Computed values

At the r²SCAN level, Zr2CoAs2 [P-3m1] shows a net moment of 0.00 μB/formula unit.